| Crystal | Symmetry | Case | experiment | Functional | Remark | Result |
|---|---|---|---|---|---|---|
| Y₄Ga₂O₉ | Pbcn, #60 | - | - | r2SCAN meta-GGA | - | electron effective mass along b 0.40 m_0; conduction-band effective mass along c 0.48 m_0; a-axis electron effective mass 0.49 m_0 |
| VNb2 | I4/mmm | - | - | HISS | - | near-Fermi-level density of states (DOS, window half-width ≈ 0.2 eV) 1.185 states/eV per atom; mean Fermi velocity ⟨v_F⟩ 4.672 10⁵ m/s |
| MgCr2SnSe6 | R3 | at 600 K | - | r2SCAN meta-GGA | - | a-axis lattice thermal conductivity of a single 100 nm grain 1.5 W/mK; phonon thermal conductivity in the b direction inside one 100 nm grain 1.5 W/mK; grain-interior phonon thermal conductivity parallel to c at 100 nm grain size 1.7 W/mK |
| Sc₃Ag₂Al | P4/mmm, #123 | - | - | r2SCAN meta-GGA | - | CIELAB lightness L* 77; a* (CIELAB colour) 2; colour coordinate b* 6; C*_ab 7 |
| Sc₆BBi₂ | Fm-3m, #225 | - | - | r2SCAN meta-GGA | - | zz component of the Sc electric-field-gradient tensor in its principal axis system -8.36 ×10²¹ V/m²; scandium electric field gradient (EFG) asymmetry parameter 0.00; abs(C_Q) for Sc 44.5 MHz; Sc NQR frequency ν_NQR (highest line) 9.53 MHz; zz component of the B electric-field-gradient tensor in its principal axis system 0.00 ×10²¹ V/m²; zz component of the Bi electric-field-gradient tensor in its principal axis system 0.00 ×10²¹ V/m² |
| Sn₂TeSe | Pmc2₁, #26 | - | - | r2SCAN+rVV10 shifted to the HSE06 gap | - | calculated onset–gap separation (E_onset − E_gap) 0.34 eV; direct absorption onset at α = 10 μm⁻¹ 1.52 eV; direct optical absorption coefficient α at λ = 589 nm 47 per μm; ideal solar conversion efficiency of a 0.5 micron thick PV cell without phonon-assisted absorption 20.1 % |
| MoPAs | C2/m, #12 | - | - | DFT (PBEsol) | - | lowest zone-center optical phonon frequency (negative if imaginary) 150.0 1/cm |
| Sn₃IrF₃ | R-3c, #167 | - | - | r2SCAN+rVV10 | - | crystal density 7.63 g/cm3; energy above the convex hull of competing phases -40 meV/atom; cohesive energy E_c 4.63 eV/atom |
| VZnGa | P4/nmm | - | - | r2SCAN meta-GGA | - | gallium 4p occupation number per atom 2.8; gallium 4p band centre (filled states only, Fermi level at zero) -3.51 eV |
| WV₂O₆ | P4₂/mnm, #136 | substitutional Pd impurity at the vanadium site, 1 of 8 replaced | - | HSE06 hybrid DFT | doubtful: it includes the strain energy of another functional's geometry | substitution energy E_sub 7.06 eV |
| CsRbF₃ | Cm, #8 | - | - | HSE06 hybrid DFT | - | maximum absolute local magnetic moment on F (atomic-sphere integration) 0.48 μB |
| IrSn4 | P4/nbm | - | - | r2SCAN meta-GGA | - | optical reflectance for 589 nm light 61.85 %; RI at 589 nm 3.560; extinction coefficient k at 589 nm 4.066; RI at 193 nm 0.827; extinction coefficient k at 193 nm 2.444 |
| CuCr₂O₄ | Pnma, #62 | - | CuCr2O4 (tetragonal spinel, I41/amd): density 5.4 g/cm³ | r2SCAN+U | - | crystal density 5.48 g/cm3 |
| AgAu5Al2 | Immm | - | - | r2SCAN meta-GGA | - | G 22.9 GPa; Young's modulus 64.6 GPa; Poisson ratio (ν) 0.41; crystal density 13.9 g/cm3; modulus of hydrostatic compression 106 GPa; universal anisotropy index A^U 0.99 |
| KGd₂CuMo₄O₁₆ | C2/c, #15 | - | - | r2SCAN shifted to the HSE06 gap | - | refractive index n_b at 589 nm 2.30; refractive index at 589 nm in a direction 14° from the a axis 2.59; principal index of refraction at λ = 589 nm with vibration direction 18° from c 2.80 |
| MnTiS3 | R-3 | - | - | r2SCAN meta-GGA | - | manganese 3d occupation number per atom 5.3; occupied Mn 3d band center relative to the valence band maximum -2.94 eV; titanium 3d occupation number per atom 2.6; occupied Ti 3d band center relative to the valence band maximum -3.05 eV; sulfur 3p occupation number per atom 4.8; occupied S 3p band center relative to the valence band maximum -3.10 eV |